Simulation summary

Compound & Space group & Functional & Energy above hull [meV/atom] & Cohesive energy [eV/atom] & Density [g/cm³] & Formation energy with spin-orbit coupling [eV/atom] \\
\hline
vacancy-ordered double perovskite Rb2TeI6 & No. 128 & r²SCAN+rVV10 & 0.0 & 2.32 & 4.59 & -0.873 \\